{"compound": "Co4NiRh2Pt2", "space_group": "C2/m", "method": "DFT (r2SCAN)", "density of states at the Fermi level with spin-orbit coupling [per eV per atom]": 0.75, "cohesive energy E_c including the spin-orbit interaction [eV per atom]": 4.92}
{"compound": "tetragonal Sr2Pd4AuGe3", "space_group": "P-4m2", "method": "DFT (r2SCAN)", "density of states at the Fermi level with spin-orbit coupling [per eV per atom]": 0.45}
{"compound": "orthorhombic Ba3Mg2Sn9", "space_group": "Immm", "method": "DFT (r2SCAN)", "density of states at the Fermi level with spin-orbit coupling [per eV per atom]": 0.33}
{"compound": "LaPtSn2", "space_group": "P21/m", "method": "DFT (r2SCAN)", "density of states at the Fermi level with spin-orbit coupling [per eV per atom]": 0.36}
{"compound": "rhombohedral ScHf3Mo8", "space_group": "R3m", "method": "DFT (r2SCAN)", "density of states at the Fermi level with spin-orbit coupling [per eV per atom]": 0.55}
{"compound": "orthorhombic ScPtZn", "space_group": "Cmcm", "method": "DFT (r2SCAN)", "density of states at the Fermi level with spin-orbit coupling [per eV per atom]": 0.45, "cohesive energy E_c including the spin-orbit interaction [eV per atom]": 4.54}
{"compound": "Hf6C5", "space_group": "C2/m", "method": "DFT (r2SCAN)", "density of states at the Fermi level with spin-orbit coupling [per eV per atom]": 0.21, "cohesive energy E_c including the spin-orbit interaction [eV per atom]": 7.79}
{"compound": "Sr2CuAu2", "space_group": "Immm", "method": "DFT (r2SCAN)", "density of states at the Fermi level with spin-orbit coupling [per eV per atom]": 0.46}
{"compound": "orthorhombic Pt2ZnGa3", "space_group": "Pmc2_1", "method": "DFT (r2SCAN)", "density of states at the Fermi level with spin-orbit coupling [per eV per atom]": 0.19}
{"compound": "La2Ni3AuAs4", "space_group": "P-4m2", "method": "DFT (r2SCAN)", "density of states at the Fermi level with spin-orbit coupling [per eV per atom]": 0.40}
{"compound": "Zr3Te2S4", "space_group": "P3m1", "method": "r2SCAN+rVV10", "density of states at the Fermi level with spin-orbit coupling [per eV per atom]": 0.15}
{"compound": "cubic TiMnFeSn", "space_group": "F-43m", "method": "DFT (r2SCAN)", "density of states at the Fermi level with spin-orbit coupling [per eV per atom]": 0.44}
{"compound": "monoclinic TiNbAu6", "space_group": "C2/m", "method": "DFT (r2SCAN)", "density of states at the Fermi level with spin-orbit coupling [per eV per atom]": 0.51}
{"compound": "Rb4RhSbBr12", "space_group": "P4/mmm", "method": "r2SCAN+rVV10", "density of states at the Fermi level with spin-orbit coupling [per eV per atom]": 0.29}
{"compound": "cubic Hf2MnCo", "space_group": "Fm-3m", "method": "DFT (r2SCAN)", "density of states at the Fermi level with spin-orbit coupling [per eV per atom]": 0.34, "cohesive energy E_c including the spin-orbit interaction [eV per atom]": 5.18}
{"compound": "hexagonal Ta3AsSe3", "space_group": "P6_3/m", "method": "DFT (r2SCAN)", "density of states at the Fermi level with spin-orbit coupling [per eV per atom]": 0.31}
{"compound": "tetragonal Ta3Nb4In", "space_group": "P4/mmm", "method": "DFT (r2SCAN)", "density of states at the Fermi level with spin-orbit coupling [per eV per atom]": 1.04}
{"compound": "tetragonal UMnGa5", "space_group": "P4/mmm", "method": "DFT (r2SCAN)", "density of states at the Fermi level with spin-orbit coupling [per eV per atom]": 0.41}
{"compound": "BaPdGaSn", "space_group": "R3m", "method": "DFT (r2SCAN)", "density of states at the Fermi level with spin-orbit coupling [per eV per atom]": 0.53}
{"compound": "orthorhombic YPtAl", "space_group": "Pnma", "method": "DFT (r2SCAN)", "density of states at the Fermi level with spin-orbit coupling [per eV per atom]": 0.46, "cohesive energy E_c including the spin-orbit interaction [eV per atom]": 5.51}
{"compound": "orthorhombic Au2Zn3", "space_group": "Fdd2", "method": "DFT (r2SCAN)", "density of states at the Fermi level with spin-orbit coupling [per eV per atom]": 0.23}
{"compound": "Y3Ir2Sn3", "space_group": "Cmcm", "method": "DFT (r2SCAN)", "density of states at the Fermi level with spin-orbit coupling [per eV per atom]": 0.49}
{"compound": "orthorhombic ordered Hf0.5Zr0.5CoH3", "space_group": "Amm2", "method": "DFT (r2SCAN)", "density of states at the Fermi level with spin-orbit coupling [per eV per atom]": 0.27, "cohesive energy E_c including the spin-orbit interaction [eV per atom]": 3.91}
{"compound": "SrPd4Sn4", "space_group": "I4/m", "method": "DFT (r2SCAN)", "density of states at the Fermi level with spin-orbit coupling [per eV per atom]": 0.17}